DFT results

Calculations on a P vacancy in AgIn3P2Se2 (space group P-4m2, #115) with DFT-HSE06 (remark: further charges may be stable) yield a (+/-) defect level above the top of the valence band of 0.71 eV and a (+/-) defect level below the bottom of the conduction band of 0.23 eV.
With DFT-HSE06, we obtain for Si on Al's site in amorphous Zr2Al2O7 (remark: this method missed its lab check; a learned potential made the glass; only 3 of 6 sites gave a value) a standard deviation of the site distribution of vertical levels for the -1 to 0 transition, referenced to the valence band top of 0.62 eV.
Calculations on ScVFe2 (space group P4/mmm) with DFT-r2SCAN yield an interband contribution to ε2 at 3 eV of 14 and an interband contribution to ε2 at 5 eV of 8.3.
With r²SCAN+U, we obtain for Fe2PaWO8 (space group I-4m2) an energy above the convex hull of 217 meV atom⁻¹ and a crystal density of 7.44 g/cm^3.
Calculations on a-IGZO (In:Zn:Ga = 42:35:23) with r²SCAN+rVV10 (remark: a learned potential made the glass; this method failed its lab check; its conductivities tend to be low) yield an Allen-Feldman thermal conductivity at 600 K of 0.873 W m⁻¹ K⁻¹.
Calculations on ordered WS1.75Se0.25 (space group Cm, #8) with optPBE-vdW yield an average volume per atom of 19.3 Å³/atom.
With DFT-r2SCAN, we obtain for InSnBi (space group Pnma, #62) (+1.5% biaxial (010) strain at constant perpendicular cell length) a mean NN distance of 3.200 angstrom, a minimum distance from Bi to its nearest neighbors of 3.164 angstrom and a maximum distance from Bi to its first-shell neighbors of 3.961 angstrom.
Calculations on Re4Fe2CoNi3 (space group P4mm, #99) with PBEsol+DMFT yield a largest persistent d-electron local moment in the paramagnet of 1.738 μ_B and a maximum instantaneous local moment of a d shell of 2.236 μ_B.
Calculations on Cs3As5O9 (space group P31m, #157) with DFT-r2SCAN (remark: has imaginary modes) yield a high-frequency dielectric constant of 2.90, a refractive index (RI) of 1.70, a refractive index anisotropy (Δn) of 0.116, a R (below Eg) of 0.068, an electronic polarizability αe of 35.7 Å³ per formula unit and a maximum polar-mode LO frequency ωLO of 875 cm^-1.
Calculations on Ca3V2O7 (space group Cm, #8) with r²SCAN+U yield a net magnetic moment μ of 0.00 μ_B/atom.
Calculations on Sr2Au2In (space group C2/c, #15) with DFT-r2SCAN yield a single-crystal elastic constant C46 of 2.4 GPa.
With r²SCAN+rVV10, we obtain for amorphous Hf57W38La5 oxide (remark: a learned potential made the glass) a cv (harmonic, 100 K) of 0.131 J/g·K, a cv (harmonic, 150 K) of 0.187 J/g·K, a cv (harmonic, 200 K) of 0.230 J/g·K, a cv (harmonic, 250 K) of 0.263 J/g·K, a cv (harmonic, 300 K) of 0.287 J/g·K and a cv (harmonic, 400 K) of 0.320 J/g·K.
Calculations on HfTi2AlB (space group P4/mmm, #123) with MS-B86bl yield an average volume per atom of 16.7 Å³/atom.
With HSE06 + SOC, we obtain for holes in HgCd4S5 (space group R3m) a thermoelectric power at room temperature and a carrier density of 1e+18 cm⁻³ of 555 uV/K, a thermoelectric power at room temperature and a carrier density of 1e+19 cm⁻³ of 356 uV/K, a thermoelectric power at room temperature and a carrier density of 1e+20 cm⁻³ of 158 uV/K and a thermoelectric power at room temperature and a carrier density of 1e+21 cm⁻³ of 39 uV/K.
Calculations on Ag9Zn2Ga (space group P4/mmm, #123) with DFT-r2SCAN yield a magnitude of the Ga quadrupole coupling constant of 1.50 MHz and a highest pure quadrupole resonance frequency of gallium of 0.750 MHz.
Calculations on Ca2Rh4GaSn3 (space group P-4m2, #115) with DFT-r2SCAN yield a density of states at the Fermi level with spin-orbit coupling of 0.47 per eV per atom.
Calculations on conduction electrons in Ba2LaZn2TaO8 (space group P4/mmm, #123) with r²SCAN + SOC (remark: The undoped crystal's own electrons and holes change the coefficient by 10 μV/K or more up to 10¹⁸ per cm³ at 300 K, up to 10¹⁹ at 600 K and up to 10²⁰ at 900 K, and the second set's often at heavier doping and lower temperature too. Those values hang on the gap, and on giving electrons and holes the same relaxation time. r2SCAN usually makes a gap too narrow. HSE06 gives these bands a gap of 1.27 eV) yield a thermoelectric power at room temperature and a carrier density of 1e+18 cm⁻³ of -411 uV/K, a thermoelectric power at room temperature and a carrier density of 1e+19 cm⁻³ of -261 uV/K and a thermoelectric power at room temperature and a carrier density of 1e+20 cm⁻³ of -76 uV/K.
Calculations on the 2D heterostructure PbI2/phosphorene with r²SCAN+rVV10 yield an areal binding energy of 12.3 meV/Å^2, a vertical distance between the layers of 3.63 angstrom and a potential step due to the interface dipole of -0.0854 eV.
Calculations on orthorhombic Al2TiO5(010) with an orthorhombic Sr2Nb2O7(010) overlayer with r²SCAN+rVV10 yield a work per unit area to separate the interface into two free surfaces of 0.542 J/m^2, a shortest interatomic distance across the interface of 1.86 angstrom and an interface dipole potential step ΔV of -0.803 eV.
Calculations on Ba4SiGeO8 (space group Pmn21) (at 4 GPa) with rigid-ion Morse (force field) yield a lowest Γ-point phonon frequency excluding acoustic modes (imaginary reported as negative) of -68.30 cm^-1.
With DFT-r2SCAN, we obtain for MgTa2O6 (space group Pmn21, #31) (temperature: 600 K) a cutoff frequency for 50% of the phonon heat transport of 79 cm^-1 and a cutoff frequency for 90% of the phonon heat transport of 177 cm^-1.
Calculations on Cs5Sr (space group Cmmm, #65) with DFT-r2SCAN yield an on-site magnetic moment m_Sr of 0.05 μ_B.
With DFT-r2SCAN, we obtain for NaNiIO6 (space group P312, #149) (temperature: 600 K) a phonon thermal conductivity along the a axis of 8.4 W m⁻¹ K⁻¹, a κph ∥ b of 8.4 W m⁻¹ K⁻¹ and a c-axis lattice thermal conductivity of 0.81 W m⁻¹ K⁻¹.
Calculations on CaCeReH6 (space group F-43m) with r²SCAN shifted to the HSE06 gap yield a long-wavelength index of refraction of 2.34, a high-frequency dielectric constant of 5.48, a refractive index at 589 nm of 2.46, an Abbe number of 11, a direct absorption onset at α = 1 μm⁻¹ of 2.90 eV and a theoretical excess of the optical onset over the energy gap of 0.26 eV.